crystal, symmetry, functional, undoped electrical conductivity over relaxation time along the best-conducting direction at room temperature [×10¹⁸ per Ω m s], undoped electrical conductivity over relaxation time along the best-conducting direction at 600 K [×10¹⁸ per Ω m s], undoped electrical conductivity over relaxation time along the best-conducting direction at 900 K [×10¹⁸ per Ω m s], second-largest principal value of intrinsic σ/τ at room temperature [×10¹⁸ per Ω m s], second-largest principal value of intrinsic σ/τ at 600 K [×10¹⁸ per Ω m s], second-largest principal value of intrinsic σ/τ at 900 K [×10¹⁸ per Ω m s]
monoclinic AuSbO3, C2/m, HSE06 + SOC, 0.00029, 0.059, 0.44, 0.00022, 0.045, 0.34